First-principles data

- CaTaN₂ [R-3m, #166]: GGA-PBEsol electron-phonon resistivity at 300 K along the direction of highest conductivity 33.23 uOhm cm, electrical resistivity anisotropy ratio (max/min) 1.76, resistivity due to phonon scattering at 77 K, calculated with Ziman's formula 5.39 uOhm cm, phonon-limited TCR at 300 K 0.410 % per K, electron momentum relaxation time at 300 K (Drude model) 4.2 fs, DFT-PBEsol intraband plasma frequency 5.45 eV